compound, symmetry, method, remark, result
C₁₉H₁₆N₂O₄, P1, r²SCAN+rVV10, -, energy above hull (E_hull) 199 meV per atom; atomisation energy per atom 5.20 eV per atom; calculated density 1.51 g/cm^3
rubidium lithium silver fluoride Rb₂LiAg₃F₁₂, R3̄, r2SCAN meta-GGA, -, energy above hull (E_hull) 0.0 meV per atom; atomisation energy per atom 3.15 eV per atom; calculated density 4.40 g/cm^3
Ba2HfO4, I4/mmm, r2SCAN meta-GGA, -, energy above hull (E_hull) 0.0 meV per atom; atomisation energy per atom 6.54 eV per atom; calculated density 7.34 g/cm^3; ΔEf with SOC -3.421 eV per atom
lithium gallium aluminum oxide Li₂GaAlO₄, Pmn2₁, r2SCAN meta-GGA, -, energy above hull (E_hull) 18 meV per atom; atomisation energy per atom 5.19 eV per atom; calculated density 3.53 g/cm^3
Li2MnO2, P-3m1, r²SCAN+U, -, energy above hull (E_hull) 6 meV per atom; calculated density 3.65 g/cm^3
rubidium yttrium actinium selenide Rb₄YAc₃Se₈, R3̄m, r²SCAN+rVV10, -, energy above hull (E_hull) 16 meV per atom; atomisation energy per atom 4.61 eV per atom; calculated density 5.25 g/cm^3; ΔEf with SOC -2.062 eV per atom
actinium copper tin oxide Ac₂CuSnO₆, C2/m, r2SCAN meta-GGA, -, energy above hull (E_hull) 32 meV per atom; atomisation energy per atom 5.69 eV per atom; calculated density 8.86 g/cm^3; ΔEf with SOC -2.563 eV per atom
MgSb, Pbca, r²SCAN+rVV10, -, energy above hull (E_hull) 48 meV per atom; atomisation energy per atom 2.67 eV per atom; calculated density 4.52 g/cm^3; ΔEf with SOC -0.362 eV per atom
CsAg2BiCl6, R3, r²SCAN+rVV10, -, energy above hull (E_hull) 42 meV per atom; atomisation energy per atom 2.99 eV per atom; calculated density 4.52 g/cm^3; ΔEf with SOC -1.191 eV per atom
potassium platinum hydride K₂PtH₆, Fm3̄m, r2SCAN meta-GGA, -, energy above hull (E_hull) 0.0 meV per atom; atomisation energy per atom 2.86 eV per atom; calculated density 3.47 g/cm^3; ΔEf with SOC -0.486 eV per atom
PbC₄NH₅S₂, P1̄, r2SCAN meta-GGA, -, energy above hull (E_hull) 148 meV per atom; atomisation energy per atom 4.41 eV per atom; calculated density 3.29 g/cm^3; ΔEf with SOC -0.116 eV per atom
LiTlThCl6, P-31c, r²SCAN+rVV10, -, energy above hull (E_hull) 64 meV per atom; atomisation energy per atom 4.16 eV per atom; calculated density 3.99 g/cm^3; ΔEf with SOC -2.120 eV per atom
Ba2SmInTe5, Cmc21, r²SCAN+rVV10, 4f levels left out, energy above hull (E_hull) 0.0 meV per atom; calculated density 5.94 g/cm^3; ΔEf with SOC -1.565 eV per atom
KRhIO₆, P312, r2SCAN meta-GGA, -, energy above hull (E_hull) 41 meV per atom; atomisation energy per atom 3.57 eV per atom; calculated density 4.36 g/cm^3; ΔEf with SOC -0.825 eV per atom
rubidium silver iridium fluoride RbAgIrF₆, C2, r2SCAN meta-GGA, -, energy above hull (E_hull) 27 meV per atom; atomisation energy per atom 3.71 eV per atom; calculated density 4.78 g/cm^3; ΔEf with SOC -1.957 eV per atom
lanthanum cerium iodide LaCeI₅, P2₁/m, r²SCAN+rVV10, -, energy above hull (E_hull) 0.0 meV per atom; atomisation energy per atom 3.95 eV per atom; calculated density 5.42 g/cm^3; ΔEf with SOC -1.666 eV per atom
gadolinium molybdenum oxide GdMo₁₆O₄₄, P1, r²SCAN+U, -, energy above hull (E_hull) 2 meV per atom; calculated density 4.17 g/cm^3
MnS₆F₂, C2/m, r²SCAN+rVV10, -, energy above hull (E_hull) 194 meV per atom; atomisation energy per atom 3.41 eV per atom; calculated density 2.85 g/cm^3
C₈H₁₂CuN₂O₈S₂, P2₁/c, r²SCAN+rVV10, -, energy above hull (E_hull) 172 meV per atom; atomisation energy per atom 4.60 eV per atom; calculated density 2.03 g/cm^3
sodium palladium aluminum fluoride NaPdAlF₆, P3̄1c, r2SCAN meta-GGA, -, energy above hull (E_hull) 28 meV per atom; atomisation energy per atom 4.41 eV per atom; calculated density 3.95 g/cm^3
C₈H₂₁Cl₂NOPdS₂, P1̄, r²SCAN+rVV10, -, energy above hull (E_hull) 93 meV per atom; atomisation energy per atom 3.97 eV per atom; calculated density 1.83 g/cm^3
C₁₅H₁₆N₄O, P1̄, r²SCAN+rVV10, -, energy above hull (E_hull) 197 meV per atom; atomisation energy per atom 4.94 eV per atom; calculated density 1.39 g/cm^3
cesium neptunium bromide CsNpBr₄, Cmcm, r²SCAN+rVV10, -, energy above hull (E_hull) 83 meV per atom; atomisation energy per atom 3.87 eV per atom; calculated density 4.77 g/cm^3; ΔEf with SOC -1.856 eV per atom
sodium calcium tin arsenide Na₄Ca₂SnAs₄, Cc, r²SCAN+rVV10, -, energy above hull (E_hull) 0.0 meV per atom; atomisation energy per atom 3.05 eV per atom; calculated density 3.42 g/cm^3; ΔEf with SOC -0.809 eV per atom
Ba2FeInO5, Cmc21, r²SCAN+U, -, energy above hull (E_hull) 89 meV per atom; calculated density 6.08 g/cm^3
cesium thallium iodide Cs₄TlI₅, I4, r²SCAN+rVV10, -, energy above hull (E_hull) 49 meV per atom; atomisation energy per atom 2.81 eV per atom; calculated density 4.26 g/cm^3; ΔEf with SOC -1.510 eV per atom
rubidium lithium bromide Rb₂Li₃Br₅, C2/m, r²SCAN+rVV10, -, energy above hull (E_hull) 1 meV per atom; atomisation energy per atom 3.23 eV per atom; calculated density 3.50 g/cm^3
CaEuBr4, P2/m, r²SCAN+rVV10, -, energy above hull (E_hull) 37 meV per atom; atomisation energy per atom 4.03 eV per atom; calculated density 4.19 g/cm^3
SrAgFe2Cl8, C2/m, r²SCAN+U+rVV10, -, energy above hull (E_hull) 85 meV per atom; calculated density 3.02 g/cm^3
copper manganese tantalum sulfide Cu₆MnTaS₈, P4̄m2, r2SCAN meta-GGA, -, energy above hull (E_hull) 19 meV per atom; atomisation energy per atom 4.23 eV per atom; calculated density 4.49 g/cm^3; ΔEf with SOC -0.591 eV per atom; cohesive energy including spin-orbit coupling 4.19 eV per atom
SrCaMgSbAs, Cmc2₁, r²SCAN+rVV10, -, energy above hull (E_hull) 41 meV per atom; atomisation energy per atom 3.53 eV per atom; calculated density 3.93 g/cm^3; ΔEf with SOC -1.161 eV per atom
RbZnBe3F9, P-6c2, r2SCAN meta-GGA, -, energy above hull (E_hull) 0.0 meV per atom; atomisation energy per atom 4.82 eV per atom; calculated density 3.10 g/cm^3